Simulation summary

Q: What does r2SCAN meta-GGA give for Ca9Ag2Zn7 (No. 10)?
A: The magnetic moment is 0.00 μB per formula unit.

Task: estimate the r2SCAN meta-GGA result for Cs3Cd4As4 (No. 25).
Answer: net moment per formula unit 0.00 μB

Task: estimate the DFT (PBE) result for LuBiTeO6 (P-31c).
Answer: magnetic moment per formula unit 0.00 μB

Q: What does r2SCAN+rVV10 give for ZnSe2 (P42/m)?
A: The net moment is 0.00 μB/formula unit.

Task: estimate the r2SCAN meta-GGA result for Ca16PdAl12 (No. 8).
Answer: magnetic moment 0.59 μB/formula unit

Q: What does r2SCAN meta-GGA give for delta-LiV2O5?
A: The net magnetic moment is 0.00 μB per formula unit.

Task: estimate the r2SCAN meta-GGA result for La2Si2O7 (No. 62).
Answer: net moment per formula unit 0.00 μB

Task: estimate the DFT (PBE) result for Sc5Co2C7 (No. 65).
Answer: net magnetisation 0.00 μB per formula unit

Q: What does HSE06+D3 give for N3S3Cl3 (No. 11)?
A: The net moment per formula unit is 0.00 μB.

Q: What does r2SCAN meta-GGA give for HgZnAs2P2 (No. 14)?
A: The magnetic moment per formula unit is 0.00 μB.

Q: What does r2SCAN+U give for Ba2BiNiO6 (No. 166)?
A: The net magnetisation is 0.00 μB per formula unit.

Q: What does r2SCAN meta-GGA give for LaGaO3 (Imma)?
A: The magnetic moment is 0.00 μB per formula unit.